Calculations on Sr3Ga2Al4 in P-6m2 with DFT-r2SCAN yield a plasma energy of 2.19 eV, an rms electron group velocity at E_F of 3.86 ×10⁵ m/s, a resistivity–mean free path product (ρλ) of 44.7 ×10⁻¹⁶ Ω m², a plasma frequency along the direction where it is lowest of 1.13 eV, a largest principal plasma frequency of 2.56 eV and a product of bulk resistivity and mean free path (ρ_0λ) along the optimal axis of 33.5 ×10⁻¹⁶ Ω m². With r²SCAN+U, we obtain for trigonal Ba3TiNb2O9 (barium titanium niobium oxide) in P-3m1 a plasma energy of 3.12 eV, an rms electron group velocity at E_F of 4.76 ×10⁵ m/s, a resistivity–mean free path product (ρλ) of 24.8 ×10⁻¹⁶ Ω m², a plasma frequency along the direction where it is lowest of 2.99 eV, a largest principal plasma frequency of 3.35 eV and a product of bulk resistivity and mean free path (ρ_0λ) along the optimal axis of 21.6 ×10⁻¹⁶ Ω m².